Simulation summary

| compound | space group | system | method | remark | result | measured |
|---|---|---|---|---|---|---|
| BaGeTeO6 | No. 188 | H_i | HSE06 | further charges may be stable | transition level above valence band (+1/-1) 4.01 eV; transition level below conduction band (+1/-1) 0.94 eV | - |
| InGa3N4 | Cm | interstitial N | HSE06 | - | transition level above valence band (+3/+2) 0.01 eV; transition level below conduction band (+3/+2) 2.18 eV; transition level above valence band (+2/+1) 0.32 eV; transition level below conduction band (+2/+1) 1.86 eV; transition level above valence band (+1/0) 1.74 eV; transition level below conduction band (+1/0) 0.44 eV | - |
| ScSbSe3 | No. 160 | N_Se, site at 0 0 0.38, multiplicity 3, Wyckoff letter a | HSE06 | - | transition level above valence band (0/-1) 0.01 eV; transition level below conduction band (0/-1) 1.23 eV | - |
| akimotoite (MgSiO3) | R-3 | P on Si's site | DD-RSH-CAM | - | transition level above valence band (+1/-1) 7.51 eV; transition level below conduction band (+1/-1) 2.69 eV | - |
| Bi2GeO5 | No. 36 | Dy_Bi | r2SCAN with HSE06 band edges | further charges may be stable; 4f levels left out | transition level above valence band (+2/0) 0.48 eV; transition level below conduction band (+2/0) 3.28 eV | - |
| MgCdO2 | No. 160 | Li_Mg | DD-RSH-CAM | further charges may be stable | transition level above valence band (0/-1) 1.77 eV; transition level below conduction band (0/-1) 1.68 eV | - |
| monoclinic ZrO2 | P21/c | Al on Zr's site next to Hf on Zr's site | PBE0 | - | transition level above valence band (0/-1) 1.29 eV | - |
| InGaZnO4 | No. 10 | (Al_Zn–V_In) defect complex, ordered mixed crystal | PBE0 | Al_Zn–v_In can rearrange into a lower defect | transition level above valence band (-1/-2) 1.65 eV | - |
| cristobalite-type BAsO4 | - | V_B | HSE06 | further charges may be stable | transition level above valence band (+2/+1) 0.28 eV; transition level below conduction band (+2/+1) 6.58 eV; transition level above valence band (+1/0) 2.61 eV; transition level below conduction band (+1/0) 4.26 eV; transition level above valence band (0/-1) 3.24 eV; transition level below conduction band (0/-1) 3.62 eV | - |
| 4H-SiC | No. 186 | (B_C–V_Si) defect complex | r²SCAN | B_C–v_Si(-1) can rearrange into a lower defect; B_C–v_Si(-2) can rearrange into a lower defect; B_C–v_Si can rearrange into a lower defect | transition level above valence band (-1/-2) 1.98 eV | - |
| Cd4Te2SeS | No. 121 | V_Te | HSE06 | further charges may be stable | transition level above valence band (+2/0) 0.93 eV; transition level below conduction band (+2/0) 0.44 eV | - |
| GaVO4 | No. 12 | Va_Ga | r2SCAN with HSE06 band edges | further charges may be stable | transition level above valence band (+3/+2) 0.66 eV; transition level below conduction band (+3/+2) 3.05 eV; transition level above valence band (+2/+1) 0.95 eV; transition level below conduction band (+2/+1) 2.76 eV; transition level above valence band (+1/-3) 1.51 eV; transition level below conduction band (+1/-3) 2.20 eV | - |
| Sr2GaSiP | No. 11 | Li_Sr, 2e Wyckoff site, (x, y, z) = (0.18, 0.25, 0.4) | HSE06 | - | transition level above valence band (0/-1) 0.00 eV; transition level below conduction band (0/-1) 0.44 eV | - |
| TiSi2O6 | C2/c | Si on Ti's site | r2SCAN with HSE06 band edges | - | transition level above valence band (+1/0) 1.17 eV; transition level below conduction band (+1/0) 4.04 eV | - |
| LuY3O6 | No. 5 | V_O, Wyckoff position 4c at (0.14, 0.38, 0.26) | DD-RSH-CAM | - | transition level above valence band (-1/-2) 7.01 eV; transition level below conduction band (-1/-2) 0.01 eV | - |
| rocksalt LaP | - | C_P | HSE06 | further charges may be stable | transition level above valence band (+3/+2) 0.13 eV; transition level below conduction band (+3/+2) 0.00 eV; transition level above valence band (+2/+1) 0.13 eV; transition level below conduction band (+2/+1) 0.00 eV; transition level above valence band (+1/0) 0.13 eV; transition level below conduction band (+1/0) 0.00 eV | - |
| Sr2NF | Fd-3m | interstitial Sr | HSE06 | further charges may be stable | transition level above valence band (+2/+1) 1.76 eV; transition level below conduction band (+2/+1) 0.69 eV | - |
| tetragonal rutile SnO2 | - | Na_Sn | HSE06 | - | transition level above valence band (0/-1) 1.26 eV; transition level below conduction band (0/-1) 1.58 eV; transition level above valence band (-1/-2) 1.59 eV; transition level below conduction band (-1/-2) 1.25 eV; transition level above valence band (-2/-3) 1.73 eV; transition level below conduction band (-2/-3) 1.11 eV | - |
| GeSb2Se4 | R-3m | Se vacancy, site 6c at 0 0 0.13 | r2SCAN+rVV10 with HSE06 band edges | further charges may be stable | transition level above valence band (+2/0) 0.25 eV; transition level below conduction band (+2/0) 0.16 eV | - |
| bixbyite In2O3 | - | (C_O–W_In) defect complex | r²SCAN | C_O–W_In(+7) has rearranged away from the named sites; the host may rearrange around C_O–W_In(+7); C_O–W_In(+7) may not be converged; C_O–W_In(+6) has rearranged away from the named sites; the host may rearrange around C_O–W_In(+6); C_O–W_In(+6) may not be converged; a level of C_O–W_In may be missing | transition level above valence band (+7/+6) 0.28 eV | - |
| Al6Ge5 | No. 167 | P_Ge, Wyckoff position 12c at (0, 0, 0.14) | r2SCAN with HSE06 band edges | - | transition level above valence band (+1/0) 0.82 eV; transition level below conduction band (+1/0) 0.00 eV | - |
| BaGa2Se4 | No. 66 | N_Se, Wyckoff position 8l (0.24, 0.91, 0) | r2SCAN+rVV10 with HSE06 band edges | - | transition level above valence band (+1/0) 0.10 eV; transition level below conduction band (+1/0) 2.71 eV; transition level above valence band (0/-1) 0.89 eV; transition level below conduction band (0/-1) 1.92 eV | - |
| Ba2CaWO6 | No. 87 | F_O, Wyckoff site 8h, x = 0.24, y = 0.3, z = 0 | r2SCAN with HSE06 band edges | further charges may be stable | transition level above valence band (+1/0) 3.79 eV; transition level below conduction band (+1/0) 0.54 eV | - |
| Suzuki-type Na6CdCl8 | - | Li_Cd | HSE06 | - | transition level above valence band (+1/0) 0.55 eV; transition level below conduction band (+1/0) 5.05 eV; transition level above valence band (0/-1) 0.87 eV; transition level below conduction band (0/-1) 4.72 eV | - |
| Hg2BeTe3 | No. 36 | Al_Be | HSE06 | - | transition level above valence band (+1/0) 1.22 eV; transition level below conduction band (+1/0) 0.00 eV | - |
| wurtzite AlN | P63mc | C on N's site next to Ga on Al's site | r²SCAN | C_N–Ga_Al(+5) may not be converged | transition level above valence band (+5/+1) -0.34 eV | - |
| M-type LuTaO4 | No. 15 | Ta_Lu | HSE06 | - | transition level above valence band (+2/+1) 3.91 eV; transition level below conduction band (+2/+1) 1.81 eV | - |
| Li2GeO3 | No. 36 | Cr_Li | DD-RSH-CAM | - | transition level above valence band (+3/+2) 0.66 eV; transition level below conduction band (+3/+2) 7.43 eV; transition level above valence band (+2/+1) 3.71 eV; transition level below conduction band (+2/+1) 4.39 eV | - |
| RhSbAs | No. 14 | V_As | HSE06 | - | transition level above valence band (0/-1) 0.00 eV; transition level below conduction band (0/-1) 0.59 eV | - |
| MgCd3Te4 | No. 215 | Cd_i | HSE06 | further charges may be stable | transition level above valence band (+1/0) 1.76 eV; transition level below conduction band (+1/0) 0.23 eV | - |
| zinc-blende CdTe | F-43m | Li on Cd's site | HSE06 | - | transition level above valence band (0/-1) 0.07 eV; transition level below conduction band (0/-1) 1.50 eV | CdTe (F-43m): defect level above the valence band 0.058 eV (for Li, acceptor), defect level above the valence band 58 meV (for Li, acceptor, Cd site, photoluminescence) |
| KMgP3O9 | P-6c2 | interstitial O | HSE06 | further charges may be stable | transition level above valence band (0/-2) 2.89 eV; transition level below conduction band (0/-2) 4.12 eV | - |